DFT results

DFT-r2SCAN predicts that tetragonal Hf₅MnRh₄ [P4/mmm, #123] has a main component V_zz of the EFG tensor at Mn of 1.30 ×10²¹ V/m², a manganese electric field gradient (EFG) asymmetry parameter of 0.00, an unsigned quadrupole coupling constant (QCC) of Mn of 10.4 MHz and a highest nuclear quadrupole resonance frequency of manganese of 3.11 MHz.